PBEsol+DMFT gives hexagonal intermetallic Zr6NiGa2 in P-62m (at 4 GPa) a coefficient of the T-linear term in the electronic heat capacity of 23.706 mJ/(mol K²).
PBEsol+DMFT gives tetragonal intermetallic HfRu2In in P4/mmm a coefficient of the T-linear term in the electronic heat capacity of 5.616 mJ/(mol K²).
PBEsol+DMFT predicts that the (10-10) surface plane of hexagonal iron aluminum germanide (FeAl6Ge2) in P-62m (5.8 Å thick film) has a coefficient of the T-linear term in the electronic heat capacity of 9.882 mJ/(mol K²).
PBEsol+DMFT gives rhombohedral intermetallic Zr2NiGa3 in R-3m (in the Zr2AuGa3 lattice) a coefficient of the T-linear term in the electronic heat capacity of 16.974 mJ/(mol K²).
PBEsol+DMFT gives orthorhombic intermetallic HfZrPd2 in Pmmm a coefficient of the T-linear term in the electronic heat capacity of 8.340 mJ/(mol K²).
PBEsol+DMFT predicts that VIr3 in Pm-3m has a coefficient of the T-linear term in the electronic heat capacity of 5.564 mJ/(mol K²).
PBEsol+DMFT predicts that tetragonal intermetallic SrRh2Sn2 in I4/mmm has a coefficient of the T-linear term in the electronic heat capacity of 4.590 mJ/(mol K²).
PBEsol+DMFT gives Ti2Mo5Co in Pmmm (+1% uniaxial strain along [100]) a coefficient of the T-linear term in the electronic heat capacity of 19.288 mJ/(mol K²).
PBEsol+DMFT gives hexagonal intermetallic Pd3Ni in P6_3/mmc a coefficient of the T-linear term in the electronic heat capacity of 17.076 mJ/(mol K²).
PBEsol+DMFT predicts that tetragonal intermetallic Hf3FeIr2 in P4/mmm has a coefficient of the T-linear term in the electronic heat capacity of 26.754 mJ/(mol K²).
PBEsol+DMFT predicts that orthorhombic intermetallic Pt2Cu3Ni3 in Fmmm has a coefficient of the T-linear term in the electronic heat capacity of 44.040 mJ/(mol K²).
PBEsol+DMFT gives trigonal intermetallic Co2Ni in P-3m1 a coefficient of the T-linear term in the electronic heat capacity of 43.05 mJ/(mol K²).